Task: estimate the hybrid DFT (HSE06) result for O10 Ti3 Zn4 (space group No. 15).
Answer: volume of the conventional unit cell 1499 Å³ and number of atoms in the cell 136

Task: estimate the hybrid DFT (HSE06) result for Sr4HfPbO8 (space group P2/m).
Answer: volume of the conventional unit cell (Z = 1) 212.5 Å³

Task: estimate the DFT (r2SCAN) result for O6 Pb1 Sb2 (space group No. 162).
Answer: volume of the conventional unit cell (9 atoms) 132.5 Å³

Q: What does r²SCAN0 give for FeB-type MnB (space group Pnma)?
A: The volume of the conventional unit cell (8 atoms) is 76.96 Å³ and the volume per atom is 9.620 Å³.

Task: estimate the DFT (r2SCAN) result for Ca1 O3 Pt1 (space group No. 182).
Answer: volume of the conventional unit cell (Z = 2) 137.5 Å³

Task: estimate the DFT (r2SCAN) result for Be1 P1 Sc1 (space group No. 109).
Answer: volume of the conventional unit cell (Z = 4) 165.1 Å³

Task: estimate the DFT (r2SCAN) result for Li3CuGa2Al2Ge8N16 (space group Pm).
Answer: volume of the conventional unit cell 348.2 Å³ and number of atoms in the cell 32

Task: estimate the rev-vdW-DF2 result for Zr3TiS8 (space group R-3m).
Answer: volume of the conventional unit cell (hexagonal axes) 798.8 Å³ and number of formula units Z 3